compound, space group, case, lab value, theory, remark, result
InGaAl₂B₂P₆, P1, -, -, GGA-PBEsol, -, bulk modulus K 98 GPa
Sr2Mg5Ag4, Immm, -, -, r²SCAN, -, interband part of Im ε(ω) at a photon energy of 0.5 eV 114; interband part of Im ε(ω) at a photon energy of 0.75 eV 61; interband part of Im ε(ω) at a photon energy of 1 eV 34; interband part of Im ε(ω) at a photon energy of 1.25 eV 22; interband part of Im ε(ω) at a photon energy of 1.5 eV 15; interband part of Im ε(ω) at a photon energy of 2 eV 8.2
GeS₂, P4₂/nmc, -, GeS2 (amorphous): Debye temperature 170 K (low-temperature limit), r2SCAN+rVV10, -, maximum phonon frequency 464 cm^-1; highest longitudinal-optic mode frequency at the Brillouin zone centre 464 cm^-1; phonon band centre 241 cm^-1; Debye temperature from the first moment of the phonon density of states 462 K; largest frequency gap in the phonon band structure 86 cm^-1; zero-point energy (ZPE) 44.8 meV/atom
In₂Ga₂PAs₃, P3m1, "ε_[0001] = +3.6%, uniaxial", -, vdW-DF3-opt2, -, lowest zone-centre optic mode frequency (negative when imaginary) 37.57 cm^-1
rock-salt SnAs, Fm-3m, "(110) surface, 4.0 Å film", -, LDA, doubtful: it includes the strain energy of another functional's geometry, γ_surf 0.63 J/m^2
MgIn₂Al, P4mm, -, -, r²SCAN, -, color coordinate L* 96; CIELAB a* 0.00; CIE 1976 b* coordinate 0.00; chroma C* 0.00
TlV₄O₁₀, P-1, -, -, HSE06, -, computed E_gap 1.69 eV
SrAl2GeO6, C2/c, Al on Ge's site, -, HSE06, further charges may be stable, ε(0/−) − E_v 1.24 eV; E_c − ε(0/−) 4.38 eV